formula; symmetry; system; theory; remark; result; experiment
SrCu₄Ga₄; I4/m, #87; -; DFT-r2SCAN; -; "energy above hull (E_hull) 99 meV/atom; atomization energy per atom 3.39 eV atom⁻¹; total DOS at the Fermi energy 0.17 per eV per atom; Sommerfeld constant without mass enhancement 3.51 mJ/(mol K²); density 6.51 g cm⁻³"; -
TiIr₂RhAl₄; R3̄m, #166; (112̄0) slab, 6.4 Å film; PBEsol+DMFT; not the ground state; γ 17.672 mJ/(mol K²); -
InGaTe₅; I4̄, #82; -; PET-OMAD-S (machine-learned potential); -; "orientation-averaged linear thermal expansion coefficient αL(300 K) 7.785 ppm/°C; linear thermal expansion coefficient perpendicular to the c axis at 300 K 3.817 ppm/°C; linear expansion coefficient α∥c at 300 K 15.72 ppm/°C; Grüneisen constant γ at 300 K 0.424; heat capacity at constant pressure (300 K) 170.59 J/(mol K); entropy at 298.15 K 320.46 J/(mol K)"; -
TiZrVTe₆; Cm, #8; -; PBEsol+DMFT; -; γ 52.470 mJ/(mol K²); -
Ni₇GeSb₂P₂; I4/mmm, #139; -; DFT-r2SCAN; -; "energy above hull (E_hull) 87 meV/atom; atomization energy per atom 4.33 eV atom⁻¹; total DOS at the Fermi energy 0.41 per eV per atom; Sommerfeld constant without mass enhancement 11.5 mJ/(mol K²); density 7.56 g cm⁻³; formation energy with SOC -0.302 eV atom⁻¹"; -
Cu₂GaF₆; Pnnm, #58; -; DFT-r2SCAN; -; "phonon contribution to the entropy (T = 50 K) 23.4 J/(mol K); phonon contribution to the entropy (T = 100 K) 73.8 J/(mol K); phonon contribution to the entropy (T = 200 K) 168.3 J/(mol K); phonon contribution to the entropy (T = 298 K) 241.2 J/(mol K); phonon contribution to the entropy (T = 600 K) 386.1 J/(mol K); phonon contribution to the entropy (T = 1000 K) 497.7 J/(mol K)"; -
SrMg(SO4)2; R-3; -; DFT-r2SCAN; -; "molar heat capacity at constant volume at 50 K 36 J/(mol K); molar heat capacity at constant volume at 100 K 90 J/(mol K); molar heat capacity at constant volume at 200 K 155 J/(mol K); molar heat capacity at constant volume at 298 K 194 J/(mol K); molar heat capacity at constant volume at 600 K 256 J/(mol K); molar heat capacity at constant volume at 1000 K 281 J/(mol K)"; -
RhPt₅Cu₄; P4/mmm, #123; -; PBEsol+DMFT; -; γ 32.15 mJ/(mol K²); -
B1 titanium carbide (TiC); -; -; DFT-r2SCAN; -; "molar heat capacity at constant volume at 50 K 1.0 J/(mol K); molar heat capacity at constant volume at 100 K 7.6 J/(mol K); molar heat capacity at constant volume at 200 K 23.6 J/(mol K); molar heat capacity at constant volume at 298 K 33.8 J/(mol K); molar heat capacity at constant volume at 600 K 44.8 J/(mol K); molar heat capacity at constant volume at 1000 K 48.0 J/(mol K)"; heat capacity 33.8 J/(mol K) (NaCl type)
Pr₃WO₆(BO₃); P6₃, #173; -; DFT-r2SCAN; -; "phonon contribution to the entropy (T = 50 K) 21 J/(mol K); phonon contribution to the entropy (T = 100 K) 76 J/(mol K); phonon contribution to the entropy (T = 200 K) 186 J/(mol K); phonon contribution to the entropy (T = 298 K) 279 J/(mol K); phonon contribution to the entropy (T = 600 K) 480 J/(mol K); phonon contribution to the entropy (T = 1000 K) 647 J/(mol K)"; -
Tl₂Ti(IO₃)₆; R3̄, #148; -; DFT-r2SCAN; -; "molar heat capacity at constant volume at 50 K 162 J/(mol K); molar heat capacity at constant volume at 100 K 294 J/(mol K); molar heat capacity at constant volume at 200 K 448 J/(mol K); molar heat capacity at constant volume at 298 K 529 J/(mol K); molar heat capacity at constant volume at 600 K 626 J/(mol K); molar heat capacity at constant volume at 1000 K 656 J/(mol K)"; -
Ti2Mo3Si4; P21/c; -; DFT-r2SCAN; -; "atomization energy per atom 5.57 eV atom⁻¹; total DOS at the Fermi energy 0.66 per eV per atom; Sommerfeld constant without mass enhancement 13.95 mJ/(mol K²); density 6.24 g cm⁻³"; -
SrMg₉Pd₃; C2/m, #12; -; DFT-r2SCAN; -; "energy above hull (E_hull) 41 meV/atom; atomization energy per atom 2.63 eV atom⁻¹; total DOS at the Fermi energy 0.42 per eV per atom; Sommerfeld constant without mass enhancement 12.7 mJ/(mol K²); density 3.84 g cm⁻³"; -
PdIn; R3̄m, #166; -; PET-OMAD-S (machine-learned potential); -; "orientation-averaged linear thermal expansion coefficient αL(300 K) 18.01 ppm/°C; Grüneisen constant γ at 300 K 2.898; heat capacity at constant pressure (300 K) 50.92 J/(mol K); entropy at 298.15 K 87.58 J/(mol K)"; -
Nb₃WMo₂; Imma, #74; -; DFT-r2SCAN; -; "energy above hull (E_hull) 10 meV/atom; atomization energy per atom 6.52 eV atom⁻¹; total DOS at the Fermi energy 0.56 per eV per atom; Sommerfeld constant without mass enhancement 7.86 mJ/(mol K²); density 10.83 g cm⁻³; formation energy with SOC -0.094 eV atom⁻¹"; -
CrPd3Au4; Immm; -; DFT-r2SCAN; -; "energy above hull (E_hull) 3 meV/atom; atomization energy per atom 3.82 eV atom⁻¹; total DOS at the Fermi energy 0.42 per eV per atom; Sommerfeld constant without mass enhancement 8.00 mJ/(mol K²); density 14.88 g cm⁻³; formation energy with SOC -0.146 eV atom⁻¹"; -
Ni4FeAl5; P4/mmm; -; PBEsol+DMFT; -; γ 12.99 mJ/(mol K²); -
MgZr₂C; R3̄m, #166; -; DFT-r2SCAN; -; "energy above hull (E_hull) 0.0 meV/atom; atomization energy per atom 5.74 eV atom⁻¹; total DOS at the Fermi energy 0.36 per eV per atom; Sommerfeld constant without mass enhancement 3.36 mJ/(mol K²); density 4.81 g cm⁻³"; -
BaLa5Te6; C2/m; -; r2SCAN+rVV10; -; "energy above hull (E_hull) 24 meV/atom; atomization energy per atom 5.06 eV atom⁻¹; total DOS at the Fermi energy 0.60 per eV per atom; Sommerfeld constant without mass enhancement 17.0 mJ/(mol K²); density 6.33 g cm⁻³; formation energy with SOC -1.857 eV atom⁻¹"; -
MoZnO₂; R3̄m, #166; -; PBEsol+DMFT; -; γ 4.448 mJ/(mol K²); -
PtGeS; Pca21; -; r2SCAN, quasi-harmonic to first order, at constant pressure, with the electrons' part, if any; -; heat capacity at constant pressure at 300 K (r2SCAN) 68.1 J/(mol K); -
MnRhIrAl; F4̄3m, #216; -; DFT-r2SCAN; -; "energy above hull (E_hull) 20 meV/atom; atomization energy per atom 5.65 eV atom⁻¹; total DOS at the Fermi energy 0.45 per eV per atom; Sommerfeld constant without mass enhancement 4.24 mJ/(mol K²); density 11.46 g cm⁻³; formation energy with SOC -0.792 eV atom⁻¹"; -
half-Heusler LaPtBi; F-43m; -; PET-OMAD-S (machine-learned potential); -; "frequency of the lowest Γ-point optical mode (negative values denote imaginary frequencies) 82.59 1/cm; orientation-averaged linear thermal expansion coefficient αL(300 K) 13.44 ppm/°C; Grüneisen constant γ at 300 K 2.145; heat capacity at constant pressure (300 K) 75.51 J/(mol K); entropy at 298.15 K 146.13 J/(mol K)"; -
TaAu₄; I4/mmm, #139; -; r2SCAN, harmonic; -; "first phonon band gap edge ratio from r2SCAN (upper/lower, 1 when there is no gap) 1; vibrational zero-point energy at the r²SCAN level 18.0 meV/atom; vibrational entropy S_vib at 298 K (r2SCAN) 230.0 J/(mol K)"; -
PrCr₂Si₂C; P4/mmm, #123; -; DFT-r2SCAN; -; "energy above hull (E_hull) 34 meV/atom; total DOS at the Fermi energy 0.43 per eV per atom; Sommerfeld constant without mass enhancement 6.00 mJ/(mol K²); density 5.89 g cm⁻³; net magnetic moment excluding 4f moments 0.00 μB per formula unit"; -
K₅Ce₂(SO₄)₆·H₂O; Cc, #9; -; r2SCAN+U; -; "energy above hull (E_hull) 0.0 meV/atom; total DOS at the Fermi energy 0.27 per eV per atom; Sommerfeld constant without mass enhancement 25.6 mJ/(mol K²); density 3.18 g cm⁻³"; -
Sc₂TiN₂; R3̄m, #166; on the lattice of Sc2ZrN2; PBEsol+DMFT; -; γ 4.640 mJ/(mol K²); -
Nb₃Mn₈Ga; R3m, #160; -; DFT-r2SCAN; -; "energy above hull (E_hull) 95 meV/atom; atomization energy per atom 4.01 eV atom⁻¹; total DOS at the Fermi energy 0.72 per eV per atom; Sommerfeld constant without mass enhancement 20.3 mJ/(mol K²); density 7.64 g cm⁻³"; -
AuTe₂Br; Cm, #8; -; r2SCAN+rVV10; -; "energy above hull (E_hull) 18 meV/atom; atomization energy per atom 2.78 eV atom⁻¹; total DOS at the Fermi energy 0.07 per eV per atom; Sommerfeld constant without mass enhancement 0.64 mJ/(mol K²); density 7.41 g cm⁻³; formation energy with SOC -0.203 eV atom⁻¹"; -
Nb₂VS₂Se₄; P3m1, #156; -; PBEsol+DMFT; -; γ 32.796 mJ/(mol K²); -
HfZr₂NbN; P4/mmm, #123; -; DFT-r2SCAN; -; "energy above hull (E_hull) 76 meV/atom; atomization energy per atom 6.55 eV atom⁻¹; total DOS at the Fermi energy 0.56 per eV per atom; Sommerfeld constant without mass enhancement 6.65 mJ/(mol K²); density 8.63 g cm⁻³; formation energy with SOC -0.761 eV atom⁻¹"; -
MgZnO2; P3m1; -; DFT-r2SCAN; -; "molar heat capacity at constant volume at 50 K 10.4 J/(mol K); molar heat capacity at constant volume at 100 K 30.4 J/(mol K); molar heat capacity at constant volume at 200 K 61.6 J/(mol K); molar heat capacity at constant volume at 298 K 77.6 J/(mol K); molar heat capacity at constant volume at 600 K 93.2 J/(mol K); molar heat capacity at constant volume at 1000 K 97.2 J/(mol K)"; -